Fr3ZnF6 [Fm-3m]; r2SCAN; cell volume 866.0 Å³; number of formula units Z 4; volume per atom 21.65 Å³
Ruddlesden-Popper Ba2PbO4 [I4/mmm]; PBE; cell volume 259.0 Å³; number of atoms in the cell 14
La2MnAlSe6 [Fm-3m]; PBEsol; cell volume (40 atoms) 916.2 Å³
Fe3Zn [Cmmm]; r2SCAN; cell volume 97.52 Å³; number of formula units Z 2
Pt2Al3 [P-3m1]; r2SCAN+D3; cell volume 78.60 Å³; number of formula units Z 1
AgLiCl2 [R-3m]; PBEsol; cell volume (hexagonal axes) 221.4 Å³; number of formula units Z 3
Fr2AgBiBr3Cl3 [Fmm2]; PBEsol; cell volume 1319 Å³; number of atoms in the cell 40; volume per atom 32.98 Å³
GdYSi4 [I-4m2]; PBEsol; cell volume (Z = 2) 225.2 Å³; volume per atom 18.77 Å³